* CePtSi2 (space group Cmcm): r2SCAN ΔH_f -1.1 eV per atom
* tetragonal MnVRh2 (space group P4/mmm), 1 + 1 superlattice: RPA@PBEsol (remark: not the ground state; doubtful: it includes the strain energy of another functional's geometry) ΔH_f -0.3 eV per atom
* monoclinic Sr2Fe2As2N (space group C2/m): r2SCAN ΔH_f -0.7 eV per atom
* tetragonal PbY2O2 (space group I4/mmm): r2SCAN ΔH_f -2.8 eV per atom
* triclinic C8H10N4O4S (space group P-1): r2SCAN+rVV10 ΔH_f -0.3 eV per atom
* LaZnSn2Si (space group I4mm): PBEsol ΔH_f -0.3 eV per atom
* orthorhombic Y2RhAgAl4 (space group Amm2): AM05 ΔH_f -0.6 eV per atom
* monoclinic Co5NbTe4 (space group Cm): r2SCAN ΔH_f 0.0 eV per atom
* NaCl-type NdN: r2SCAN-L ΔH_f -1.5 eV per atom [experiment: formation enthalpy = -73 kcal/mol (NaCl type)]
* cubic TiPdPtZn (space group F-43m): r2SCAN ΔH_f -0.7 eV per atom
* NaAm3TaO6 (space group R-3c): r2SCAN ΔH_f -2.9 eV per atom
* monoclinic In2NbBr4Cl2 (space group C2/m): r2SCAN+rVV10 ΔH_f -1.1 eV per atom